Simulation summary

HSE06 predicts that KBe4As2P [C2/m] (remark: doubtful: the cell may not be fully relaxed) has a calculated energy gap of 0.65 eV.